Computed values

With DFT-r2SCAN, we obtain for rock-salt YP a pressure coefficient dω/dp of the highest optical phonon of 5.8 cm-1/GPa, a mode gamma of the highest-energy phonon of 2.21, a minimum mode Grüneisen parameter γ_min (ω ≥ 50 cm-1) of 2.21 and a K0 of 90 GPa. Calculations on IrBa3O6 in C2/m with DFT-r2SCAN yield a pressure coefficient dω/dp of the highest optical phonon of 6.9 cm-1/GPa, a mode gamma of the highest-energy phonon of 0.93, a minimum mode Grüneisen parameter γ_min (ω ≥ 50 cm-1) of 0.15 and a K0 of 98 GPa. With r2SCAN+rVV10, we obtain for GdTl9Te6 in I4/m a pressure coefficient dω/dp of the highest optical phonon of 6.3 cm-1/GPa, a mode gamma of the highest-energy phonon of 1.70, a minimum mode Grüneisen parameter γ_min (ω ≥ 50 cm-1) of 0.9 and a K0 of 30 GPa. With DFT-r2SCAN, we obtain for In8Ca19N7 in Fm-3m a pressure coefficient dω/dp of the highest optical phonon of 11.2 cm-1/GPa, a mode gamma of the highest-energy phonon of 1.14, a minimum mode Grüneisen parameter γ_min (ω ≥ 50 cm-1) of 0.53 and a K0 of 51 GPa.